Simulation summary

formula	symmetry	theory	result
C12N2Br2F8	P21/c	r2SCAN+rVV10	electron occupation of the 2p subshell per fluorine atom 5.2; occupied F 2p band center relative to the valence band maximum -6.36 eV
Y3Ag5Zn6	Immm	DFT (r2SCAN)	electron occupation of the 4d subshell per yttrium atom 2.4; centre of gravity of the occupied Y 4d states with respect to the Fermi energy -2.14 eV; electron occupation of the 4d subshell per silver atom 9.8; centre of gravity of the occupied Ag 4d states with respect to the Fermi energy -5.29 eV; electron occupation of the 3d subshell per zinc atom 10; centre of gravity of the occupied Zn 3d states with respect to the Fermi energy -7.54 eV